Computed values

formula & symmetry & system & theory & remark & result \\
\hline
CaRuPF & P4/nmm & - & r2SCAN & - & bulk modulus B$_0$ 99 GPa \\
Pmmn Cu$_3$Sn (001)/I4$_1$md NbAs (001) interface & - & - & r2SCAN+rVV10 & - & minimum atom–atom distance between film and substrate 2.55 Å \\
La-Rh-Ga compound LaRh$_3$Ga$_2$ & P6/mmm & - & r2SCAN & - & EFG V$_{zz}$ (Ga) -8.21 ×10²¹ V/m²; gallium electric field gradient (EFG) asymmetry parameter 0.00; size of the Ga NMR quadrupolar coupling C$_Q$ 33.9 MHz; highest Ga NQR frequency 17.0 MHz \\
C14H14AgN5O2 & P2/c & - & HSE06 & - & computed direct band gap 2.59 eV; computed band gap including spin-orbit coupling 2.54 eV \\
InGaZnO$_4$ (indium gallium zinc oxide) & P2/m & Sn–vacancy complex (Sn$_\text{In}$–V$_\text{Ga}$), an ordered alloy & HSE06 & - & metastable acceptor ionization energy (-/0) 1.05 eV; metastable E$_{CBM}$ - E(-/0) 1.93 eV \\
ScZrSe$_3$ (scandium zirconium selenide) & C2/m & - & r2SCAN & - & scandium 3d density of states at the Fermi energy per eV per scandium atom 0.51; zirconium 4d density of states at the Fermi energy per eV per zirconium atom 1.05; selenium 4p density of states at the Fermi energy per eV per selenium atom 0.089 \\
Ti3VCN & Imm2 & - & MS-PBEl & - & electronic density of states near the Fermi level (within about 0.2 eV) 0.524 states/eV per atom \\
K$_2$GeTe$_4$ & P2$_1$/c & - & r2SCAN+rVV10 & - & formation energy -0.65 eV atom⁻¹ \\
Sr$_4$V$_4$O$_{11}$ (strontium vanadium oxide) & C2 & (001)-oriented surface & r2SCAN & may be polar & surface energy per unit area 1.19 J/m² \\
CoB (cobalt monoboride) & Pnma & - & r2SCAN & - & EFG V$_{zz}$ (Co) -2.20 ×10²¹ V/m²; cobalt electric field gradient (EFG) asymmetry parameter 0.73; size of the Co NMR quadrupolar coupling C$_Q$ 22.4 MHz; highest Co NQR frequency 4.52 MHz; EFG V$_{zz}$ (B) 0.14 ×10²¹ V/m²; boron electric field gradient (EFG) asymmetry parameter 0.95 \\
a-C$_{58}$H$_{42}$ (at.%, ρ = 1.526 g/cm³) & - & - & r2SCAN+rVV10 & a learned potential made the glass; this method failed its lab check; its conductivities tend to be low & vibrational thermal conductivity at 600 K in the Allen–Feldman model 1.07 W/m·K \\
ZrTiPd2Cu2Al2 & P-4m2 & - & PBEsol & - & lowest q = 0 optical phonon frequency ν$_{opt}$ (minus sign if imaginary) 42.86 1/cm; phonon-induced electrical resistivity parallel to the basal plane at 300 K 48.77 uOhm cm; ρ$_{ph}$(300 K) along c 53.57 uOhm cm; e-ph coupling constant 0.447; electron mean free path (EMFP) at 300 K 3.992 nm \\
TiTaN$_3$ (titanium tantalum nitride) & R3c & (01$\bar{1}$5)-oriented surface & r2SCAN & - & surface energy per unit area 1.70 J/m² \\
BaZn$_2$O$_3$ (barium zinc oxide) & Immm & - & the RPA on formation and cohesion (on r2SCAN's orbitals) & - & formation energy E$_f$ at the RPA level -2.11 eV atom⁻¹; atomisation energy per atom within the random phase approximation (RPA) 4.01 eV atom⁻¹ \\
ordered KTa$_{0.5}$Nb$_{0.5}$O$_3$ & Cm & - & optB88-vdW & doubtful & harmonic mean of the directional hole effective masses 1.779 m_0 \\
MnPt5Sn & P4/mmm & - & r2SCAN & - & tin 5p occupation number per atom 2.6; tin 5p band centre (filled states only, Fermi level at zero) -3.89 eV \\
Ge$_3$C & R3m & - & PET-OMat-S (machine-learned potential) & - & lowest q = 0 optical phonon frequency ν$_{opt}$ (minus sign if imaginary) 87.31 1/cm \\
Ba2CdZnAs2F2 & P-4m2 & - & r2SCAN & - & convex hull distance ΔE$_{hull}$ 18 meV per atom; cohesive energy per atom 3.85 eV atom⁻¹; mass per unit volume 5.90 g/cm3 \\
BaNb$_2$O$_6$ (barium metaniobate) & Pmma & - & DD-RSH-CAM with spin-orbit coupling & - & offset of the lowest direct gap above the band gap calculated with DD-RSH-CAM 0.66 eV \\
Hf$_4$WN$_4$ (hafnium tungsten nitride) & I4/m & +1.2% biaxial strain in the (100) plane & r2SCAN & - & electronic density of states near the Fermi level (within about 0.2 eV) 0.156 states/eV per atom; average in-plane normal stress (+ tensile, − compressive) 6.178 GPa \\
V-Ni-Ga compound V$_4$NiGa & Cmmm & (010)-oriented surface, 18.6 Å film & HSE12 & - & computed E$_{gap}$ 0.00 eV \\
zinc-blende InAs & F-43m & S on As's site, in the growth that favours it most & r2SCAN+rVV10 with HSE06 band edges & further charges may be stable & E$_f$(q = +1, E$_F$ = E$_{VBM}$) -0.34 eV; E$_f$(q = 0, E$_F$ = E$_{VBM}$) 0.08 eV \\
Sr2Zn7Si & P-4m2 & - & r2SCAN & - & maximum ρλ over the transport axes 25.3 ×10⁻¹⁶ Ω m² \\
BaSi$_2$O$_2$N$_2$ & Pbcn & - & r2SCAN & - & electron band mass 0.67 m_0 \\
Ag$_2$HgI$_4$ (silver mercuric iodide) & I$\bar{4}$ & - & r2SCAN+rVV10 & - & average on-site IFC (Ag) 40 N/m; average on-site IFC (Hg) 64 N/m; average on-site IFC (I) 63 N/m \\
RbMnPaSe$_4$ (rubidium manganese protactinium selenide) & P2$_1$/m & - & r2SCAN+rVV10 & - & formation energy -1.34 eV atom⁻¹ \\
Sr-Pd-Al compound SrPd$_2$Al$_5$ & Immm & (011)-oriented surface, top layer Sr, then Al & r2SCAN & - & WF 2.38 eV \\
Ce8C3O4N & R-3m & - & r2SCAN & - & cerium 5d density of states at the Fermi energy per eV per cerium atom 0.24; cerium 4f density of states at the Fermi energy per eV per cerium atom 1.11; carbon 2p density of states at the Fermi energy per eV per carbon atom 0.043; oxygen 2p density of states at the Fermi energy per eV per oxygen atom 0.017; nitrogen 2p density of states at the Fermi energy per eV per nitrogen atom 0.023 \\
Sc-Co compound ScCo & Pm$\bar{3}$m & Co_Sc + Sc_Co antisite pair, charge: 0 & r2SCAN & - & ΔE for site exchange of a nearby atom pair 3.01 eV \\
P6/mmm ThIr$_5$ (0001)/Pnma Sr$_2$Ge (100) interface & - & - & r2SCAN+rVV10 & - & minimum atom–atom distance between film and substrate 2.57 Å; interface dipole potential step ΔV 3.33 eV \\
SrAl$_2$Ge$_2$O$_8$ & P$\bar{3}$ & at 300 K & r2SCAN & - & cubic-to-harmonic force ratio in percent at classical thermal displacements 15; 100 × τ$_{4ph}$⁻¹/τ$_{total}$⁻¹ for heat-carrying modes 14; percent of lattice heat conduction due to interband phonon tunneling 5 \\
Y2GeCl2 & R-3m & sheet, 2 layers & HSE06+D3 & - & conduction band minimum below the vacuum level 3.90 eV \\